{"formula": "SrCaTi2O6", "sg": "I-42m", "case": "neutral lithium interstitial (Li_i), 40 atoms per supercell", "xc": "DFT-PBEsol", "largest atomic shift in the host crystal [angstrom]": 0.541}